Computed values

r²SCAN predicts that TiNbC2 [R3m] has a unit cell volume (hexagonal axes) of 131.4 Å³ and a number of atoms in the cell of 12.

r2SCAN+rVV10 predicts that half-Heusler ZrRhSb has a unit cell volume (Z = 4) of 247.3 Å³.

r2SCAN+U gives MgMn4O8 [Cm] a unit cell volume (Z = 2) of 269.4 Å³.

r²SCAN predicts that Fe3Co3Ge2 [Pmmm] has a unit cell volume of 92.88 Å³, a number of atoms in the cell of 8 and a volume per atom of 11.61 Å³.

r2SCAN+rVV10 gives Cd2MnI6 [P-31m] a unit cell volume of 316.2 Å³, a number of atoms in the cell of 9 and a volume per atom of 35.13 Å³.

r²SCAN predicts that Cs2PbMo2O8 [P-3m1] has a unit cell volume (13 atoms) of 267.2 Å³.

HSE predicts that Ru2HfGe [Fm-3m] has a unit cell volume (Z = 4) of 238.2 Å³.

r²SCAN predicts that KBaYH6 [F-43m] has a unit cell volume of 661.7 Å³ and a number of atoms in the cell of 36.

r2SCAN+rVV10 predicts that ThCu2Sb2 [P-3m1] has a unit cell volume of 116.1 Å³ and a number of formula units Z of 1.

HSE predicts that TiV2AlC2 [P6_3/mmc] has a unit cell volume (Z = 2) of 133.2 Å³.

r²SCAN predicts that FeAsTe [P21/c] has a unit cell volume (Z = 4) of 214.7 Å³.

r²SCAN predicts that Sc6SnGeO4 [C2/m] has a unit cell volume (24 atoms) of 341.5 Å³ and a volume per atom of 14.23 Å³.

mBEEF predicts that InGa3P2Sb2 [P-4m2] has a unit cell volume of 207.2 Å³ and a number of formula units Z of 1.

PET-OMat-S (machine-learned potential) gives TiMo6 [R-3m] a unit cell volume (hexagonal axes, 21 atoms) of 330.8 Å³.

SG4 gives Y2RePt3Si4 [P-4m2] a unit cell volume (Z = 1) of 168.1 Å³.

r²SCAN predicts that HgSiF6 [R-3] has a unit cell volume (hexagonal axes) of 299.0 Å³ and a number of formula units Z of 3.

BEEF-vdW gives MgZn2SSe2 [I-4m2] a unit cell volume of 285.4 Å³ and a number of formula units Z of 2.

r²SCAN predicts that Cu2Si [R-3m] has a unit cell volume (hexagonal axes, Z = 6) of 231.5 Å³.

r²SCAN predicts that HfZr4N5 [I4/m] has a unit cell volume (20 atoms) of 239.4 Å³ and a volume per atom of 11.97 Å³.

r2SCAN+rVV10 gives Pb2Se3 [R-3c] a unit cell volume (hexagonal axes, Z = 6) of 913.2 Å³.

HSE predicts that MgLu2Zn [P4/mmm] has a unit cell volume (4 atoms) of 96.23 Å³.

GGA-PBEsol predicts that RbNaSe [F-43m] has a unit cell volume of 418.0 Å³ and a number of atoms in the cell of 12.

r²SCAN gives Hf3ZrN2 [C2/m] a unit cell volume of 376.8 Å³ and a number of formula units Z of 4.

r²SCAN gives TiRhSi [P-62m] a unit cell volume of 128.7 Å³, a number of formula units Z of 3 and a volume per atom of 14.30 Å³.

SevenNet-l3i5 (machine-learned potential) predicts that PbZnTe2 [R-3m] has a unit cell volume (hexagonal axes, Z = 3) of 352.7 Å³.

PBEsol+D3(BJ) gives CsRb2I3Br6 [C2/m] a unit cell volume of 812.4 Å³, a number of atoms in the cell of 24 and a volume per atom of 33.85 Å³.

r²SCAN gives Ti2Si [I4/mcm] a unit cell volume of 186.0 Å³ and a number of atoms in the cell of 12.

rev-vdW-DF2 gives N [Cmcm] (remark: doubtful: two programs disagree under rev-vdW-DF2) a unit cell volume of 170.5 Å³ and a number of atoms in the cell of 8.

r²SCAN predicts that InGa5BSb7 [R3m] has a unit cell volume (hexagonal axes) of 1184 Å³ and a number of formula units Z of 3.

r2SCAN+D3(BJ)-ATM predicts that low quartz (SiO2) has a unit cell volume of 111.5 Å³ and a number of atoms in the cell of 9.

HSE gives CaYAlO4 [I4mm] a unit cell volume of 155.7 Å³, a number of atoms in the cell of 14 and a volume per atom of 11.12 Å³.

r2SCAN+rVV10 predicts that Tl3SbTeSe2 [Cm] has a unit cell volume of 450.8 Å³ and a number of formula units Z of 2.